Calculated properties

formula; symmetry; method; remark; result
YNiTeO₆; P-31c, No. 163; r2SCAN; the magnetic order is undecided; net magnetic moment 1.00 μB/formula unit
Fe₃Co₂Ni; P-3m1, No. 164; r2SCAN; -; magnetic moment 13.46 μB/formula unit